First-principles data

VFe [P4/mmm]
functional: DFT-r2SCAN
remark: doubtful
volume of the unit cell: 25.34 Å³
number of atoms in the cell: 2

ZrNi4In [F-43m]
functional: DFT-PBEsol
volume of the unit cell (24 atoms): 318.3 Å³